{"compound": "cesium calcium plutonium chloride Cs3Ca2PuCl9", "space_group": "No. 164", "method": "r2SCAN+rVV10", "formation energy from the elements [eV per atom]": -2.55}
{"compound": "lithium hafnium selenide Li2HfSe3", "space_group": "No. 12", "method": "r2SCANh", "formation energy from the elements [eV per atom]": -1.57}
{"compound": "zinc-blende AlAs", "space_group": "F-43m", "method": "r2SCAN+rVV10", "formation energy from the elements [eV per atom]": -0.61, "lab value": "formation enthalpy -27.8 kcal/mol (298 K)"}
{"compound": "ordered Hf2.5Zr0.5GaO", "space_group": "No. 38", "method": "DFT-r2SCAN", "formation energy from the elements [eV per atom]": -1.39}